{"compound": "Mg2AlTaN4", "space_group": "Pmn2_1", "method": "r2SCAN", "average LO phonon energy [meV]": 94}